Computed values

With PBEsol, we obtain for ZrAg2Zn (space group Fm-3m) a crystal density of 8.988 g/cm3, an average nearest-neighbor distance of 2.816 angstrom, a lattice parameter a of 6.504 angstrom and an avg. NN distance at the Ag site (8 neighbors) of 2.816 angstrom. Calculations on Bi4SnSe7 (space group P-3m1) with HSE06 yield a calculated minimum vertical gap between the valence and conduction bands of 0.74 eV. With r2SCAN, we obtain for LuZrNi2 (space group Amm2) a crystal density of 9.19 g/cm3, a cohesive energy E_c of 5.26 eV atom⁻¹ and a Fermi-level density of states of 0.61 per eV per atom. With PBEsol, we obtain for NiAs-type RhTe a basal-plane resistivity due to electron-phonon scattering at 300 K of 23.05 μΩ cm, a c-axis ρ_e-ph at 300 K of 20.71 μΩ cm, an electron-phonon coupling strength λ of 0.622 and an electronic mean free path at T = 300 K of 4.788 nm.